DFT results

formula & symmetry & case & theory & remark & result \\
\hline
W2CrMn & Fm-3m & - & DFT-PBEsol & doubtful & G_VRH 128.0 GPa; E_VRH 337.5 GPa; elastic constant C11 494.1 GPa; Poisson's ratio (Hill) 0.318; polycrystalline longitudinal sound velocity 5.678 km s⁻¹; shear sound speed (polycrystalline) 2.932 km s⁻¹ \\
PdNi₆V₂ & C2/m, #12 & - & DFT-r2SCAN & - & Im ε_inter at ħω = 0.5 eV 70; Im ε_inter at ħω = 0.75 eV 57; Im ε_inter at ħω = 1 eV 53; Im ε_inter at ħω = 1.25 eV 52; Im ε_inter at ħω = 1.5 eV 53; Im ε_inter at ħω = 2 eV 53 \\
Mg₂Sr₂SiGe & P4mm, #99 & uniaxial [110] strain of -2.25% & DFT-r2SCAN & - & near-Fermi-level density of states (DOS, window half-width ≈ 0.2 eV) 0.045 states/eV per atom; strain energy per atom 3.604 meV/atom; uniaxial normal stress (compression negative) -2.018 GPa \\
Sc3IrPd2 & Cmmm & - & DFT-r2SCAN & - & lightness (L*) 73; CIELAB red-green coordinate a* 2; b* value 21; CIELAB chroma C* 21 \\
Bi₂Cs₅At & I4/mcm, #140 & - & r2SCAN+rVV10 & - & E_hull 23 meV/atom; mass per unit volume 5.10 g/cc; formation energy with SOC -0.776 eV/atom \\
BaNi2In5 & Immm & - & DFT-r2SCAN & - & elastic constant C44 32.7 GPa; elastic constant C55 38.8 GPa; elastic constant C66 46.8 GPa \\
PaFeCo₂O₆ & R3, #146 & - & r2SCAN+U & - & first-neighbor distance r(Co–O) 2.00 Å; first-neighbor distance r(Fe–O) 2.00 Å; first-neighbor distance r(Pa–O) 2.15 Å \\
ScBi₃O₆ & R3̄, #148 & Bi-on-Sc antisite defect, crystallographic site 3a located at 0, 0, 0 & r2SCAN with HSE06 band edges & further charges may be stable & full width at half maximum of the emission band at room temperature for electron capture at charge +2 0.66 eV \\